First-principles data

r2SCAN gives Al2 Ca1 Te4 [I422] an E_form of -0.91 eV atom⁻¹. r²SCAN+rVV10 predicts that Pu1 Rb2 Se3 [C2/m] has an E_form of -1.58 eV atom⁻¹.